Task: estimate the PET-OMAD-S (machine-learned potential) result for NiAs-type IrSb.
Answer: minimum optical phonon frequency ω$_{min}$ at the Γ point (imaginary modes negative) 65.28 cm⁻¹, mean coefficient of linear thermal expansion at T = 300 K 8.863 ×10⁻⁶ K⁻¹, linear thermal expansion coefficient perpendicular to the c axis at 300 K 11.55 ×10⁻⁶ K⁻¹, CTE ∥ c at 300 K 3.495 ×10⁻⁶ K⁻¹, Grüneisen constant γ at 300 K 2.164 and C$_p$ at 300 K 49.00 J/(mol K)

Task: estimate the DFT (r2SCAN) result for half-Heusler CoVGe.
Answer: minimum optical phonon frequency ω$_{min}$ at the Γ point (imaginary modes negative) 257.2 cm⁻¹, mean coefficient of linear thermal expansion at T = 300 K 6.953 ×10⁻⁶ K⁻¹, Grüneisen constant γ at 300 K 1.514, C$_p$ at 300 K 67.11 J/(mol K) and entropy at 298.15 K 71.73 J/(mol K)

Q: What does DFT (PBEsol) give for CrB-type ZrAl (space group Cmcm)?
A: The minimum optical phonon frequency ω$_{min}$ at the Γ point (imaginary modes negative) is 126.8 cm⁻¹, the mean coefficient of linear thermal expansion at T = 300 K is 7.923 ×10⁻⁶ K⁻¹, the Grüneisen constant γ at 300 K is 1.343, the C$_p$ at 300 K is 46.78 J/(mol K) and the entropy at 298.15 K is 57.84 J/(mol K).

Q: What does PET-OMAD-S (machine-learned potential) give for CuAgLaCa (space group F$\bar{4}$3m, No. 216)?
A: The minimum optical phonon frequency ω$_{min}$ at the Γ point (imaginary modes negative) is 70.78 cm⁻¹, the mean coefficient of linear thermal expansion at T = 300 K is 15.82 ×10⁻⁶ K⁻¹, the Grüneisen constant γ at 300 K is 1.420, the C$_p$ at 300 K is 99.60 J/(mol K) and the entropy at 298.15 K is 183.96 J/(mol K).

Task: estimate the DFT (r2SCAN) result for Ti$_2$CuRu (space group Fm$\bar{3}$m, No. 225).
Answer: minimum optical phonon frequency ω$_{min}$ at the Γ point (imaginary modes negative) 145.9 cm⁻¹, mean coefficient of linear thermal expansion at T = 300 K 9.044 ×10⁻⁶ K⁻¹, Grüneisen constant γ at 300 K 1.832, C$_p$ at 300 K 96.52 J/(mol K) and entropy at 298.15 K 126.76 J/(mol K)

Task: estimate the DFT (PBEsol) result for TaAlBa$_2$O$_6$ (space group P4/mmm, No. 123).
Answer: minimum optical phonon frequency ω$_{min}$ at the Γ point (imaginary modes negative) 106.4 cm⁻¹, mean coefficient of linear thermal expansion at T = 300 K 8.829 ×10⁻⁶ K⁻¹, Grüneisen constant γ at 300 K 1.723, C$_p$ at 300 K 203.8 J/(mol K) and entropy at 298.15 K 215.6 J/(mol K)

Task: estimate the DFT (r2SCAN) result for PtSnS$_4$ (space group P2/m, No. 10).
Answer: minimum optical phonon frequency ω$_{min}$ at the Γ point (imaginary modes negative) 64.91 cm⁻¹, mean coefficient of linear thermal expansion at T = 300 K 9.496 ×10⁻⁶ K⁻¹, Grüneisen constant γ at 300 K 1.407, C$_p$ at 300 K 137.52 J/(mol K) and entropy at 298.15 K 178.68 J/(mol K)

Task: estimate the PET-OMAD-S (machine-learned potential) result for PtCuMoTa (space group Pmmm, No. 47).
Answer: minimum optical phonon frequency ω$_{min}$ at the Γ point (imaginary modes negative) 110.1 cm⁻¹, mean coefficient of linear thermal expansion at T = 300 K 8.190 ×10⁻⁶ K⁻¹, Grüneisen constant γ at 300 K 2.072, C$_p$ at 300 K 96.68 J/(mol K) and entropy at 298.15 K 140.52 J/(mol K)

Task: estimate the PET-OMAD-S (machine-learned potential) result for ordered BeCdSe$_{0.5}$Te$_{1.5}$ (space group Fmm2, No. 42).
Answer: minimum optical phonon frequency ω$_{min}$ at the Γ point (imaginary modes negative) 60.22 cm⁻¹, mean coefficient of linear thermal expansion at T = 300 K 7.529 ×10⁻⁶ K⁻¹, Grüneisen constant γ at 300 K 0.801, C$_p$ at 300 K 91.40 J/(mol K) and entropy at 298.15 K 144.48 J/(mol K)

Q: What does DFT (r2SCAN) give for TaNbWMo (space group F-43m)?
A: The minimum optical phonon frequency ω$_{min}$ at the Γ point (imaginary modes negative) is 173.3 cm⁻¹, the mean coefficient of linear thermal expansion at T = 300 K is 5.579 ×10⁻⁶ K⁻¹, the Grüneisen constant γ at 300 K is 1.708, the C$_p$ at 300 K is 96.64 J/(mol K) and the entropy at 298.15 K is 128.20 J/(mol K).

Task: estimate the DFT (PBEsol) result for orthorhombic BiAl2SbO8 (space group Cmmm, #65).
Answer: minimum optical phonon frequency ω$_{min}$ at the Γ point (imaginary modes negative) 99.62 cm⁻¹, mean coefficient of linear thermal expansion at T = 300 K 4.821 ×10⁻⁶ K⁻¹, Grüneisen constant γ at 300 K 1.022, C$_p$ at 300 K 216.5 J/(mol K) and entropy at 298.15 K 187.2 J/(mol K)

Task: estimate the DFT (PBEsol) result for GaAl2Sb3 (space group Imm2).
Answer: minimum optical phonon frequency ω$_{min}$ at the Γ point (imaginary modes negative) 56.05 cm⁻¹, mean coefficient of linear thermal expansion at T = 300 K 4.733 ×10⁻⁶ K⁻¹, Grüneisen constant γ at 300 K 0.573, C$_p$ at 300 K 139.02 J/(mol K) and entropy at 298.15 K 211.02 J/(mol K)

Task: estimate the DFT (PBEsol) result for Cd$_2$MgSeTe$_2$ (space group P3m1, No. 156).
Answer: minimum optical phonon frequency ω$_{min}$ at the Γ point (imaginary modes negative) 27.66 cm⁻¹, mean coefficient of linear thermal expansion at T = 300 K 4.500 ×10⁻⁶ K⁻¹, Grüneisen constant γ at 300 K 0.448, C$_p$ at 300 K 144.30 J/(mol K) and entropy at 298.15 K 258.96 J/(mol K)

Q: What does PET-OMAD-S (machine-learned potential) give for ordered InP$_{0.6}$As$_{0.4}$ (space group Imm2, No. 44)?
A: The minimum optical phonon frequency ω$_{min}$ at the Γ point (imaginary modes negative) is 47.01 cm⁻¹, the mean coefficient of linear thermal expansion at T = 300 K is 4.058 ×10⁻⁶ K⁻¹, the Grüneisen constant γ at 300 K is 0.505, the C$_p$ at 300 K is 46.28 J/(mol K) and the entropy at 298.15 K is 70.56 J/(mol K).

Q: What does PET-OMAD-S (machine-learned potential) give for Cu$_2$P (space group Fm$\bar{3}$m, No. 225)?
A: The minimum optical phonon frequency ω$_{min}$ at the Γ point (imaginary modes negative) is 150.5 cm⁻¹, the mean coefficient of linear thermal expansion at T = 300 K is 14.94 ×10⁻⁶ K⁻¹, the Grüneisen constant γ at 300 K is 1.964, the C$_p$ at 300 K is 70.92 J/(mol K) and the entropy at 298.15 K is 95.10 J/(mol K).

Q: What does PET-OMAD-S (machine-learned potential) give for NbHfCN (space group P4/mmm, No. 123)?
A: The minimum optical phonon frequency ω$_{min}$ at the Γ point (imaginary modes negative) is 145.2 cm⁻¹, the mean coefficient of linear thermal expansion at T = 300 K is 5.784 ×10⁻⁶ K⁻¹, the linear thermal expansion coefficient perpendicular to the c axis at 300 K is 7.089 ×10⁻⁶ K⁻¹, the CTE ∥ c at 300 K is 3.174 ×10⁻⁶ K⁻¹, the Grüneisen constant γ at 300 K is 1.594 and the C$_p$ at 300 K is 77.04 J/(mol K).

Task: estimate the DFT (PBEsol) result for Ni$_2$TaMg (space group P4/mmm, No. 123).
Answer: minimum optical phonon frequency ω$_{min}$ at the Γ point (imaginary modes negative) 146.0 cm⁻¹, mean coefficient of linear thermal expansion at T = 300 K 7.061 ×10⁻⁶ K⁻¹, Grüneisen constant γ at 300 K 0.886, C$_p$ at 300 K 96.60 J/(mol K) and entropy at 298.15 K 135.60 J/(mol K)

Q: What does PET-OMAD-S (machine-learned potential) give for t-ZrO$_2$ (at 20 GPa)?
A: The minimum optical phonon frequency ω$_{min}$ at the Γ point (imaginary modes negative) is 168.5 cm⁻¹, the mean coefficient of linear thermal expansion at T = 300 K is 6.001 ×10⁻⁶ K⁻¹, the linear thermal expansion coefficient perpendicular to the c axis at 300 K is 5.716 ×10⁻⁶ K⁻¹, the CTE ∥ c at 300 K is 6.569 ×10⁻⁶ K⁻¹, the Grüneisen constant γ at 300 K is 1.770 and the C$_p$ at 300 K is 54.30 J/(mol K).
Experiment gives ZrO2 (P42/nmc) at ambient pressure a linear thermal expansion coefficient of 8.4 10⁻⁶/K (TZP ceramic). Experiment gives ZrO2 (tetragonal, P42/nmc) at ambient pressure a linear thermal expansion coefficient of 10 10⁻⁶/K (ceramic, yttria-stabilised (Y-TZP)), a linear thermal expansion coefficient of 11.4 10⁻⁶/K (along c, yttria-stabilised) and a heat capacity of 51.6 J/(mol K) (ceramic, 298 K).

Q: What does DFT (r2SCAN) give for RhZrHf$_2$ (space group P4/mmm, No. 123)?
A: The minimum optical phonon frequency ω$_{min}$ at the Γ point (imaginary modes negative) is 77.98 cm⁻¹, the mean coefficient of linear thermal expansion at T = 300 K is 10.37 ×10⁻⁶ K⁻¹, the Grüneisen constant γ at 300 K is 1.937, the C$_p$ at 300 K is 101.36 J/(mol K) and the entropy at 298.15 K is 166.08 J/(mol K).

Q: What does DFT (r2SCAN) give for AuAgSn (space group F-43m)?
A: The minimum optical phonon frequency ω$_{min}$ at the Γ point (imaginary modes negative) is 105.7 cm⁻¹, the mean coefficient of linear thermal expansion at T = 300 K is 12.97 ×10⁻⁶ K⁻¹, the Grüneisen constant γ at 300 K is 1.797, the C$_p$ at 300 K is 75.66 J/(mol K) and the entropy at 298.15 K is 149.28 J/(mol K).

Task: estimate the DFT (r2SCAN) result for pyrite-type GeN$_2$ (space group Pa$\bar{3}$, No. 205).
Answer: minimum optical phonon frequency ω$_{min}$ at the Γ point (imaginary modes negative) 222.6 cm⁻¹, mean coefficient of linear thermal expansion at T = 300 K 4.602 ×10⁻⁶ K⁻¹, Grüneisen constant γ at 300 K 1.308, C$_p$ at 300 K 44.85 J/(mol K) and entropy at 298.15 K 32.01 J/(mol K)

Task: estimate the PET-OMAD-S (machine-learned potential) result for MgCa$_2$PAs (space group Cmc2$_1$, No. 36).
Answer: minimum optical phonon frequency ω$_{min}$ at the Γ point (imaginary modes negative) 95.22 cm⁻¹, mean coefficient of linear thermal expansion at T = 300 K 12.74 ×10⁻⁶ K⁻¹, Grüneisen constant γ at 300 K 1.099, C$_p$ at 300 K 117.00 J/(mol K) and entropy at 298.15 K 153.00 J/(mol K)

Task: estimate the DFT (PBEsol) result for CdPb$_2$STe$_2$ (space group P$\bar{3}$m1, No. 164).
Answer: minimum optical phonon frequency ω$_{min}$ at the Γ point (imaginary modes negative) 48.50 cm⁻¹, mean coefficient of linear thermal expansion at T = 300 K 19.72 ×10⁻⁶ K⁻¹, Grüneisen constant γ at 300 K 2.224, C$_p$ at 300 K 152.88 J/(mol K) and entropy at 298.15 K 300.90 J/(mol K)

Task: estimate the DFT (PBEsol) result for WSrO$_4$ (space group P2/c, No. 13).
Answer: minimum optical phonon frequency ω$_{min}$ at the Γ point (imaginary modes negative) 69.16 cm⁻¹, mean coefficient of linear thermal expansion at T = 300 K 14.34 ×10⁻⁶ K⁻¹, Grüneisen constant γ at 300 K 1.495, C$_p$ at 300 K 116.58 J/(mol K) and entropy at 298.15 K 132.60 J/(mol K)
As measured, WSrO4 (I41/a) has a heat capacity of 125.5 J/(mol K) (298 K) and a standard entropy of 134 J/(mol K) (298 K). As measured, WSrO4 (scheelite, I41/a) has a linear thermal expansion coefficient of 10 10⁻⁶/K (single crystal, along b).

Q: What does DFT (r2SCAN) give for Ga$_2$S$_2$Se (space group Imm2, No. 44)?
A: The minimum optical phonon frequency ω$_{min}$ at the Γ point (imaginary modes negative) is 48.46 cm⁻¹, the mean coefficient of linear thermal expansion at T = 300 K is 9.036 ×10⁻⁶ K⁻¹, the Grüneisen constant γ at 300 K is 0.595, the C$_p$ at 300 K is 113.55 J/(mol K) and the entropy at 298.15 K is 153.95 J/(mol K).

Q: What does PET-OMAD-S (machine-learned potential) give for BaAg2S2 (space group I4/mmm)?
A: The minimum optical phonon frequency ω$_{min}$ at the Γ point (imaginary modes negative) is 50.53 cm⁻¹, the mean coefficient of linear thermal expansion at T = 300 K is 31.01 ×10⁻⁶ K⁻¹, the linear thermal expansion coefficient perpendicular to the c axis at 300 K is 22.02 ×10⁻⁶ K⁻¹, the CTE ∥ c at 300 K is 48.99 ×10⁻⁶ K⁻¹, the Grüneisen constant γ at 300 K is 3.060 and the C$_p$ at 300 K is 130.55 J/(mol K).

Q: What does DFT-LDA give for NiAs-type MgSe?
A: The minimum optical phonon frequency ω$_{min}$ at the Γ point (imaginary modes negative) is 126.9 cm⁻¹, the mean coefficient of linear thermal expansion at T = 300 K is 15.41 ×10⁻⁶ K⁻¹, the linear thermal expansion coefficient perpendicular to the c axis at 300 K is 13.88 ×10⁻⁶ K⁻¹, the CTE ∥ c at 300 K is 18.47 ×10⁻⁶ K⁻¹, the Grüneisen constant γ at 300 K is 1.631 and the C$_p$ at 300 K is 47.68 J/(mol K).
As measured, MgSe (rock salt, Fm-3m) has a heat capacity of 47.98 J/(mol K) (298 K).

Task: estimate the PET-OMAD-S (machine-learned potential) result for B8 BaO (started as P63/mmc).
Answer: minimum optical phonon frequency ω$_{min}$ at the Γ point (imaginary modes negative) 81.20 cm⁻¹, mean coefficient of linear thermal expansion at T = 300 K 16.65 ×10⁻⁶ K⁻¹, linear thermal expansion coefficient perpendicular to the c axis at 300 K 17.25 ×10⁻⁶ K⁻¹, CTE ∥ c at 300 K 15.47 ×10⁻⁶ K⁻¹, Grüneisen constant γ at 300 K 1.853 and C$_p$ at 300 K 47.86 J/(mol K)
As measured, BaO (Fm-3m) has a linear thermal expansion coefficient of 17.8 10⁻⁶/K (mean), a Grüneisen parameter of 1.56 and a heat capacity of 47.78 J/(mol K). As measured, BaO (NaCl type, Fm-3m) has a linear thermal expansion coefficient of 12.8 10⁻⁶/K (mean coefficient on heating, labelled alpha-1000).

Q: What does PET-OMAD-S (machine-learned potential) give for δ′-NbN (at 10 GPa)?
A: The minimum optical phonon frequency ω$_{min}$ at the Γ point (imaginary modes negative) is 198.3 cm⁻¹, the mean coefficient of linear thermal expansion at T = 300 K is 5.346 ×10⁻⁶ K⁻¹, the linear thermal expansion coefficient perpendicular to the c axis at 300 K is 7.333 ×10⁻⁶ K⁻¹, the CTE ∥ c at 300 K is 1.371 ×10⁻⁶ K⁻¹, the Grüneisen constant γ at 300 K is 1.832 and the C$_p$ at 300 K is 36.48 J/(mol K).
Measurements on NbN (cubic B1, Fm-3m) at ambient pressure find a linear thermal expansion coefficient of 10 10⁻⁶/K (273 to 1273 K). Measurements on NbN (cubic, Fm-3m) at ambient pressure find a linear thermal expansion coefficient of 10.1 10⁻⁶/K (293 to 1273 K). Measurements on NbN (phase not stated) at ambient pressure find a heat capacity of 38.99 J/(mol K) (298.15 K).

Task: estimate the DFT (r2SCAN) result for Al$_2$Ga$_3$InSb$_6$ (space group Pmm2, No. 25).
Answer: minimum optical phonon frequency ω$_{min}$ at the Γ point (imaginary modes negative) 38.63 cm⁻¹, mean coefficient of linear thermal expansion at T = 300 K 5.499 ×10⁻⁶ K⁻¹, Grüneisen constant γ at 300 K 0.666, C$_p$ at 300 K 282.7 J/(mol K) and entropy at 298.15 K 447.4 J/(mol K)

Q: What does DFT (PBEsol) give for ZnCu$_2$Ni (space group P4/mmm, No. 123)?
A: The minimum optical phonon frequency ω$_{min}$ at the Γ point (imaginary modes negative) is 168.6 cm⁻¹, the mean coefficient of linear thermal expansion at T = 300 K is 13.53 ×10⁻⁶ K⁻¹, the Grüneisen constant γ at 300 K is 1.999, the C$_p$ at 300 K is 96.52 J/(mol K) and the entropy at 298.15 K is 122.96 J/(mol K).

Task: estimate the DFT (r2SCAN) result for wurtzite BeO.
Answer: minimum optical phonon frequency ω$_{min}$ at the Γ point (imaginary modes negative) 338.4 cm⁻¹, linear thermal expansion coefficient perpendicular to the c axis at 300 K 4.692 ×10⁻⁶ K⁻¹, CTE ∥ c at 300 K 4.312 ×10⁻⁶ K⁻¹, C$_p$ at 300 K 25.76 J/(mol K) and entropy at 298.15 K 13.820 J/(mol K)
When it is measured, the linear thermal expansion coefficient is 9.2 10⁻⁶/K (in the basal plane, 301 to 1145 K), the linear thermal expansion coefficient is 7.47 10⁻⁶/K (hexagonal, along c), the heat capacity is 25.52 J/(mol K) (298 K) and the standard entropy is 13.77 J/(mol K) (alpha, 298.15 K).